r²SCAN predicts that Co3Ga9Nd2 (Cmcm) has a Nd 5d PDOS at EF (states/eV/Nd atom) of 0.54, a Co 3d PDOS at EF (states/eV/Co atom) of 0.84, a Ga 4s PDOS at EF (states/eV/Ga atom) of 0.022 and a Ga 4p PDOS at EF (states/eV/Ga atom) of 0.18.